First-principles data

compound; symmetry; system; theory; remark; surface energy [J/m²]
tetragonal InRu4Sc5; P4/mmm, #123; (101) slab, thickness t = 9.4 Å; MACE-MPA-0 (machine-learned potential); -; 1.87
hexagonal B4Ir3Zr; P6_3/m, #176; (0001) slab, terminated by half a plane of B over ZrIr3B3; DFT (r2SCAN); -; 2.31
orthorhombic BiS6Sc3; Pnma, #62; (001) slab; DFT (r2SCAN); perhaps lowered by a distortion; 0.57
half-Heusler RhSbZr; -; (111) slab; DFT (r2SCAN); may be polar; 1.87
tetragonal Al2MnTe4; I-42m, #121; (001) slab, terminated by half a plane of Mn over 2 Te; r²SCAN+rVV10; -; 0.46
cubic Mg3O4Zn; Pm-3m, #221; (110) slab; DFT (r2SCAN); -; 1.61
monoclinic Co2Fe8Ga; C2/m, #12; (51-1) slab; DFT (r2SCAN); -; 2.36
VNi; P4/mmm; (110) surface, 10.6 Å film; PET-OMat-S (machine-learned potential); -; 2.69
orthorhombic Br3Sm; Cmcm, #63; (001) slab; r²SCAN+rVV10; -; 0.24
rhombohedral Cu2Ga; R3m, #160; (11-20) slab; DFT (PBEsol); -; 1.37
hexagonal BiCaCu; P6_3/mmc, #194; (10-12) slab; DFT (r2SCAN); -; 0.65
rhombohedral Ag2Cu5; R-3m, #166; (11-20) slab, thickness t = 6.7 Å; MACE-MPA-0 (machine-learned potential); -; 1.04
monoclinic Al2Au5Zn2; C2/m, #12; (010) slab, thickness t = 8.7 Å; hybrid DFT (HSE06); doubtful: it includes the strain energy of another functional's geometry; 0.81
Be2GeSiN4; Pmc21; (110) surface; DFT (r2SCAN); -; 2.71
tetragonal Fe2Mn6V7; I4/mmm, #139; (107) slab; DFT (r2SCAN); -; 2.50
tetragonal Co3Fe5; I4/mmm, #139; (100) slab, thickness t = 4.0 Å; DFT (r2SCAN); -; 2.65